DFT results

Task: estimate the r²SCAN result for ThPd2 (I4/mmm).
Answer: total magnetic moment 0.00 μB per formula unit

Q: What does r²SCAN give for CoNiF2Br2 (Pm) (remark: another spin order may be lower)?
A: The net magnetisation is 5.00 μB per formula unit.